Simulation summary

When Y8C3As2 [C2/m] is calculated with r²SCAN, the states at the Fermi level is 0.47 per eV per atom.
We ran r²SCAN on InAg$_{2}$Sr$_{3}$ [P4/mmm] and found that its states at the Fermi level is 0.63 per eV per atom.